Calculated properties

cubic calcium titanate was studied in PBE0, where its unit cell volume equals 56.70 Å³ and its number of atoms in the cell equals 5.

Within HSE06, alpha-cristobalite silica is found to have a unit cell volume of 182.1 Å³ and a number of formula units Z of 4.

Tl2Cd2Hf3S9 in C2/m was studied in r2SCAN+rVV10, where its unit cell volume equals 719.0 Å³ and its number of atoms in the cell equals 32.

InAlSe2 in Cc was studied in PET-OMAD-S (machine-learned potential), where its unit cell volume equals 411.0 Å³ and its number of atoms in the cell equals 16.